With DFT (r2SCAN), we obtain for corundum-type indium sulfide a most intense Raman peak of 292 cm^-1, an area percentage of the strongest Raman peak of 31, an absolute Raman scattering efficiency of the strongest line of 480 ×10⁻⁹ per cm per sr, a spectrally integrated Raman efficiency (all bands) of 1600 ×10⁻⁹ per cm per sr and a mean optical dielectric constant of 7.88. When In2S3 (I41/amd) is measured, the electronic permittivity is 6.5.